First-principles data

formula & space group & method & remark & result \\
\hline
AgCuCl6 & R-3 & SevenNet-l3i5 (machine-learned potential) & doubtful: it relaxed to a cell whose proportions differ from the given one's by over 8% & unit cell volume (hexagonal axes) 603.6 Å³; number of formula units Z 3; volume per atom 25.15 Å³ \\
InNaGeTe$_{4}$ & I$\bar{4}$ & PBEsol & - & unit cell volume (14 atoms) 478.1 Å³ \\
InHfZrC & P$\bar{6}$m2 & PBEsol & - & unit cell volume (8 atoms) 140.4 Å³ \\
Sc3BSn & Pm-3m & PBEsol & - & unit cell volume 97.62 Å³; number of formula units Z 1 \\
LuTl$_{3}$I$_{6}$ & C2 & r²SCAN & - & unit cell volume (20 atoms) 947.4 Å³; volume per atom 47.37 Å³ \\
BaFe2C2 & I4/mmm & MS1 & - & unit cell volume (10 atoms) 138.0 Å³ \\
WPCl & P$\bar{6}$m2 & PBE+D3(BJ) & - & unit cell volume 101.6 Å³; number of atoms in the cell 6; volume per atom 16.93 Å³ \\
SrGe$_{4}$O$_{9}$ & P321 & r²SCAN & - & unit cell volume 534.7 Å³; number of atoms in the cell 42 \\
Ni$_{3}$CoY$_{2}$Si$_{4}$ & P$\bar{4}$m2 & PBEsol & - & unit cell volume 143.5 Å³; number of formula units Z 1; volume per atom 14.35 Å³ \\
Zn$_{8}$Au & I4/mmm & PBEsol & - & unit cell volume 257.7 Å³; number of atoms in the cell 18; volume per atom 14.31 Å³ \\
Nb$_{3}$HfO$_{8}$ & Immm & MACE-MPA-0 (machine-learned potential) & - & unit cell volume (Z = 2) 297.7 Å³ \\
NaBaAs & P-62m & r²SCAN+rVV10 & - & unit cell volume (Z = 3) 268.4 Å³ \\
GaAl4As4Sb & R3m & GFN1-xTB (tight binding) & - & unit cell volume (hexagonal axes) 688.6 Å³; number of atoms in the cell 30 \\
Sr2Al2SiO7 & P21 & r²SCAN & - & unit cell volume (Z = 2) 323.8 Å³; volume per atom 13.49 Å³ \\
CdHg2Te3 & Cmc21 & Stillinger-Weber (force field) & - & unit cell volume (Z = 4) 811.0 Å³; volume per atom 33.79 Å³ \\
Sc8InSe6S6 & C2/m & r²SCAN & - & unit cell volume 937.0 Å³; number of atoms in the cell 42 \\
rock-salt strontium monosulfide & - & AM05 & - & unit cell volume 217.8 Å³; number of atoms in the cell 8 \\
AuNb$_{4}$Ta$_{3}$ & Pmmm & r²SCAN & - & unit cell volume 143.0 Å³; number of formula units Z 1 \\
Ti$_{2}$PbSrO$_{6}$ & P4/mmm & AM05 & - & unit cell volume (Z = 1) 120.6 Å³ \\
Y3Sb2S & P-3m1 & r²SCAN & - & unit cell volume 161.1 Å³; number of atoms in the cell 6 \\
Al$_{2}$Ga$_{2}$Sm & I4/mmm & r²SCAN & - & unit cell volume (Z = 2) 192.5 Å³; volume per atom 19.25 Å³ \\
Bi$_{2}$La & Pnma & SevenNet-l3i5 (machine-learned potential) & - & unit cell volume 387.8 Å³; number of formula units Z 4 \\
K2Nb3SbO11 & P1 & r²SCAN & - & unit cell volume (17 atoms) 213.2 Å³ \\
Sc3O & P63/mcm & PBEsol & - & unit cell volume 141.6 Å³; number of formula units Z 2; volume per atom 17.70 Å³ \\